At the r²SCAN level, Ba2AgC (space group Pbam) (remark: the magnetic order is undecided) shows a magnetic moment of 0.5 μB/formula unit.
At the r2SCAN+rVV10 level, monoclinic Bi2La (space group C2/m, #12) shows a total magnetic moment of 0.00 μB per formula unit.